{"formula": "α-UO3", "sg": "No. 164", "xc": "G₀W₀@r2SCAN (with r2SCAN's spin-orbit coupling added)", "calculated spin-orbit-corrected G0W0 minimum direct gap [eV]": 3.43, "smallest vertical gap minus band gap by single-shot GW including spin-orbit effects [eV]": 0.30}